Calculated properties

Compound; Space group; Functional; Result
NiAl; R-3m, No. 166; r²SCAN; cell volume (hexagonal axes, 6 atoms) 73.23 Å³
Sr4Ca4SnGe3; Pm, No. 6; GGA-PBEsol; "volume of the conventional unit cell (12 atoms) 370.0 Å³; volume per atom 30.83 Å³"